Compound  Symmetry  Functional  Wavenumber of the lowest infrared-active vibration [cm^-1]
CrFe3Zn2O8  R-3m  derived from displacements and Berry phases for the dielectric response (r²SCAN+U)  177